crystal	symmetry	system	functional	result
Ag3ScSb3Se8	R-3m	-	DFT (r2SCAN)	ΔE_hull 20 meV/atom; cohesive energy Ec 3.20 eV per atom; total DOS at the Fermi energy 0.25 per eV per atom; unenhanced Sommerfeld coefficient γ 9.0 mJ/(mol K²); mass density 6.20 g/cm^3; formation enthalpy with spin-orbit coupling -0.496 eV per atom
LiLa2Pt4Ge3	P-4m2	-	DFT (r2SCAN)	ΔE_hull 0.0 meV/atom; cohesive energy Ec 5.41 eV per atom; total DOS at the Fermi energy 0.47 per eV per atom; unenhanced Sommerfeld coefficient γ 11.0 mJ/(mol K²); mass density 11.13 g/cm^3; formation enthalpy with spin-orbit coupling -1.007 eV per atom
CrMn6Ga3	P21/m	-	DFT (r2SCAN)	ΔE_hull 36 meV/atom; cohesive energy Ec 3.28 eV per atom; total DOS at the Fermi energy 0.49 per eV per atom; unenhanced Sommerfeld coefficient γ 11.5 mJ/(mol K²); mass density 6.76 g/cm^3
Sc5Ti3N8	R-3m	element: Ti	r2SCAN, harmonic, at constant volume	harmonic heat capacity CV at 298 K (r2SCAN) 294 J/(mol K)